According to r2SCAN meta-GGA, Ge2LaNiZn (I-4m2, no. 119) has a volume of 18.2 Å³/atom.